Calculated properties

r2SCAN meta-GGA run on cubic ordered ZnSe0.75S0.25 in P-43m finished: largest electro-optic tensor element rij = 2.62 pm/V, max. electro-optic FOM (n³r) = 39.9 pm/V, max. EO figure of merit n³r/εr (εr parallel to the field) = 4.31 pm/V, refractive index = 2.481
r2SCAN and r2SCAN+rVV10 run on Bi3InSe6 in R3m finished: largest electro-optic tensor element rij = 2.26 pm/V, max. electro-optic FOM (n³r) = 118 pm/V, max. EO figure of merit n³r/εr (εr parallel to the field) = 5.41 pm/V
r2SCAN meta-GGA run on tetragonal scandium hafnium tantalum oxide ScHfTaO6 in P42nm finished: largest electro-optic tensor element rij = 0.89 pm/V, max. electro-optic FOM (n³r) = 9.10 pm/V, max. EO figure of merit n³r/εr (εr parallel to the field) = 0.30 pm/V
r2SCAN meta-GGA run on hexagonal RbSr(CO3)F in P-6m2 finished: largest electro-optic tensor element rij = 3.26 pm/V, max. electro-optic FOM (n³r) = 12.2 pm/V, max. EO figure of merit n³r/εr (εr parallel to the field) = 1.60 pm/V